Computed values

Crystal; Space group; Case; Functional; Remark; Result
YRh3B2; P6/mmm, no. 191; -; r²SCAN; -; "resistivity rise at 300 K 0.37 % per K; resistivity at 77 K 5.6 μΩ cm; resistivity of 8nm wire along best of three axes at 300 K 18 μΩ cm; current weighted mean free path at 300 K 5.0 nm; Drude lifetime at 300 K 6.6 fs; electronic thermal conductivity by Wiedemann Franz at 300 K 24 W/(m K)"
ZrVSe2Te2; P2/m, no. 10; on the lattice of ZrHfSe2Te2; M06-SX; -; net moment 0.25 μB per atom
LiCaSb; Pnma, no. 62; -; r2SCAN+rVV10; -; calculated band gap 0.94 eV
Ba2Cu12Zn5; R-3m, no. 166; -; r²SCAN; -; "width of hyperbolic range 0.00 eV; mean interband ε2 from 800 to 2500 nm 54"
CaP3O9; C222_1, no. 20; -; r²SCAN; -; "energy above hull 89 meV/atom; cohesive energy 5.29 eV/atom; density 2.64 g/cm³"
Zn2AlO2N; Cmc2_1, no. 36; self-trapped hole; r²SCAN; -; "trapping energy 0.30 eV; level above valence band 0.98 eV; distortion energy 0.68 eV; hopping barrier 0.11 eV"
CrV2Cl6; P-1, no. 2; -; r2SCAN+U+rVV10; -; net moment 0.00 μB per atom
Ti5WCo4; P4/mmm; -; PET-OMat-S (machine-learned potential); -; volume 13.8 Å³ per atom
Rh2O3(II); -; holes; r2SCAN+SOC; The undoped crystal's own electrons and holes change the coefficient by 10 μV/K or more up to 10¹⁸ per cm³ at 600 K and up to 10¹⁹ at 900 K, and the second set's often at heavier doping and lower temperature too. Those values, of which some even have their sign reversed, hang on the gap, and on giving electrons and holes the same relaxation time. r2SCAN usually makes a gap too narrow. HSE06 gives these bands a gap of 2.53 eV; "Seebeck coefficient at 600 K (doping 1e+18 per cm³) 807 μV/K; Seebeck coefficient at 600 K (doping 1e+19 per cm³) 622 μV/K; Seebeck coefficient at 600 K (doping 1e+20 per cm³) 424 μV/K; Seebeck coefficient at 600 K (doping 1e+21 per cm³) 232 μV/K"
W3Al4; I4/mmm; -; GGA-PBEsol; -; lowest optical phonon at the zone centre (negative if imaginary) 91.72 cm⁻¹
InGaZnO4; P2/m, no. 10; nitrogen on the oxygen site (NO), an ordered alloy; HSE; N_O(+4) may not be converged; net spin moment (charge +4) 1 μB
Ta2MnFeIr2Zn2; P-4m2, no. 115; -; r²SCAN; -; "unscreened plasma energy of free electrons 2.51 eV; least unscreened plasma energy over polarisations 2.12 eV; lowest plasmon 16.06 eV; sunlight absorbed by an opaque piece 48 %; daylight through a 10 nm film 23 %; width of hyperbolic range 0.00 eV"
NbMoAuAl5; Pmm2, no. 25; -; GGA-PBEsol; without LO-TO splitting; top optical phonon 376 cm⁻¹
wurtz-stannite Li2CdSnS4; -; antimony on the tin site (SbSn); HSE; further charges may be stable; "transition level above valence band (+1/-1) 2.17 eV; transition level below conduction band (+1/-1) 0.89 eV"
SrCu2Sn2; C2/m; -; r²SCAN; -; "elastic constant (C44) 49.8 GPa; elastic constant (C55) 33.1 GPa; elastic constant (C66) 25.4 GPa; elastic constant (C15) -6.6 GPa; elastic constant (C25) 9.9 GPa; elastic constant (C35) -16.7 GPa"
Ti2Mo; Pnma, no. 62; -; r²SCAN; -; "wavelength (dip in reflectance) 450 nm; reflectance (dip in reflectance) 57 %"
luzonite-type InGa3N4; -; self-trapped electron; r²SCAN; no self-trapped carrier was found; trapping energy 0.00 eV
CaFe2O4; Cmcm, no. 63; at 600 K; r2SCAN+U; -; "lattice thermal conductivity 3.3 W/(m K); isotopically pure lattice thermal conductivity 3.3 W/(m K); lattice thermal conductivity in 100 nm grains 2.9 W/(m K); lattice thermal diffusivity 0.91 mm²/s; isochoric heat capacity 3.63 MJ/(m³ K); heat capacity weighted anharmonic linewidth percent of frequency 7.2"
Ag2CdSiTe2Se2; C2, no. 5; -; r2SCAN and r2SCAN+rVV10; signs depend on the cell's orientation; "Pockels coefficient (r12) -0.43 pm/V; Pockels coefficient (r61) -0.36 pm/V"
BaSrCaFeO6; P4/nmm, no. 129; -; r2SCAN+rVV10; doubtful: it includes the strain energy of another functional's geometry; energy of formation -2.45 eV per atom
Sc(SO4)(OH); C2/c; -; r²SCAN; -; "quadrupole coupling size (H) 0.290 MHz; highest NQR line (H) 0.222 MHz; field gradient Vzz (S) -0.93 ×10²¹ V/m²; field gradient's asymmetry (S) 0.83; quadrupole coupling size (S) 1.57 MHz; highest NQR line (S) 0.869 MHz"
B5P2Bi2Sb; R3m, no. 160; -1.2% biaxial strain in the (11-20) plane; PET-OMat-S (machine-learned potential); -; volume 16.3 Å³ per atom
PtGaSi; P4/nmm, no. 129; -; r²SCAN; -; volume 16.6 Å³ per atom
C4H8Li2O8; P-1; self-trapped hole; r2SCAN+rVV10; -; "trapping energy 1.21 eV; level above valence band 3.02 eV; distortion energy 1.81 eV"